Simulation summary

According to r²SCAN+rVV10 shifted to the HSE06 gap, Ag3CuI4 (I-42m) has a computed onset above band gap of 0.02 eV, an onset of direct absorption at 10 per μm of 3.92 eV, a direct absorption at 589 nm of 0.00 per μm and an efficiency of an ideal solar cell 0.5 μm thick by direct absorption of 13.1 %. At the r²SCAN+rVV10 shifted to the HSE06 gap level, Sr2CdBiAs (Cmc21) shows a computed onset above band gap of 0.26 eV, an onset of direct absorption at 10 per μm of 1.98 eV, a direct absorption at 589 nm of 13 per μm and an efficiency of an ideal solar cell 0.5 μm thick by direct absorption of 21.0 %. At the r²SCAN+rVV10 shifted to the HSE06 gap level, orthorhombic Ba₂ZnZrS₅ (Cmc2₁, orthorhombic) shows a computed onset above band gap of 0.42 eV, an onset of direct absorption at 10 per μm of 3.30 eV, a direct absorption at 589 nm of 0.36 per μm and an efficiency of an ideal solar cell 0.5 μm thick by direct absorption of 14.0 %. At the r²SCAN+U shifted to the HSE06 gap level, Cr7TiO12 (P1) shows a computed onset above band gap of 0.09 eV, an onset of direct absorption at 10 per μm of 4.12 eV, a direct absorption at 589 nm of 1.6 per μm and an efficiency of an ideal solar cell 0.5 μm thick by direct absorption of 20.1 %. At the r²SCAN+U shifted to the HSE06 gap level, monoclinic Sr₂ScMoO₆ (C2/m, monoclinic) shows a computed onset above band gap of 1.53 eV, an onset of direct absorption at 10 per μm of 3.12 eV, a direct absorption at 589 nm of 0.64 per μm and an efficiency of an ideal solar cell 0.5 μm thick by direct absorption of 14.1 %. According to r²SCAN+rVV10 shifted to the HSE06 gap, rhombohedral HgAsP (R3m, rhombohedral) has a computed onset above band gap of 0.70 eV, an onset of direct absorption at 10 per μm of 1.70 eV, a direct absorption at 589 nm of 45 per μm and an efficiency of an ideal solar cell 0.5 μm thick by direct absorption of 13.0 %. At the r²SCAN shifted to the HSE06 gap level, rhombohedral KAtF₂ (R3̄m, rhombohedral) shows a computed onset above band gap of 2.63 eV, an onset of direct absorption at 10 per μm of 5.54 eV, a direct absorption at 589 nm of 0.00 per μm and an efficiency of an ideal solar cell 0.5 μm thick by direct absorption of 0.5 %. At the r²SCAN shifted to the HSE06 gap level, trigonal Ba₃MgRuIrO₉ (P3̄m1, trigonal) shows a computed onset above band gap of 0.11 eV, an onset of direct absorption at 10 per μm of 1.49 eV and an efficiency of an ideal solar cell 0.5 μm thick by direct absorption of 30.4 %.